r2SCAN meta-GGA run on Li3Pd4Be16Al in P-43m, spin-orbit: if heavy finished: lowest principal value of ρ_e-ph at room temperature from r2SCAN with any correction for spin-orbit interaction = 13.89 micro-ohm cm, ratio of worst-direction to best-direction resistivity in r2SCAN, after any SOC correction = 1.00, phonon-limited resistivity at 77 K from the Ziman formula (r2SCAN, including any spin-orbit correction) = 0.75 micro-ohm cm, relative temperature coefficient of the electron-phonon resistivity, d(ln ρ)/dT, at room temperature = 0.510 % per K, r2SCAN Drude scattering time τ of electrons at room temperature, including any SOC correction = 21.8 fs, plasma frequency (r2SCAN, with any SOC correction) = 4.02 eV
r2SCAN+rVV10 run on Ba₁₂PdPt₅ in C2/m, No. 12 finished: enthalpy of formation = -0.6 eV per atom
a fit to the RPA's screening (on r2SCAN's bands) run on Sr-gehlenite (Sr₂Al₂SiO₇) in Cmm2, No. 35 finished: inverse screening length = 1.39 Å⁻¹
r2SCAN+rVV10 run on I4/mcm Mo2B(101) on Fm-3m GdSb(100) finished: work of separation W_sep = 2.46 J m-2, shortest film–substrate distance = 2.72 Å, Φ(film) − Φ(substrate) = 0.0215 eV
Boltzmann equation in r2SCAN run on AgCuZn₂Au₂Si₂Te₈ in P1, No. 1 finished: r2SCAN BTE mode-averaged phonon linewidth normalized by frequency at room temperature = 9.78 %
r2SCAN meta-GGA run on Co3Ni in Pm-3m finished: elastic shear modulus = 87 GPa, tensile modulus = 230 GPa
r2SCAN+DMFT at 600 K with J = 0.3 eV and a fixed double counting run on Co2CrAl in Fm-3m, j: 0.3, double counting: fixed, bands: r2scan, kelvin: 600 finished: proportion of states on the magnetic ions at the poorer edge of the DMFT band gap, defined as 0 if the gap is absent or set by a broad band = 0.00 %
r2SCAN+rVV10 run on BaCaZnAs₂ in Cmc2₁, No. 36 finished: r.m.s. amplitude of vibration of zinc parallel to the a axis at 298 K = 0.094 Å, root mean square displacement (RMSD) of Zn along the crystallographic b axis at 298 K = 0.102 Å, u_rms of Zn along c at 298 K = 0.122 Å, r.m.s. amplitude of vibration of arsenic parallel to the a axis at 298 K = 0.083 Å, root mean square displacement (RMSD) of As along the crystallographic b axis at 298 K = 0.089 Å, u_rms of As along c at 298 K = 0.102 Å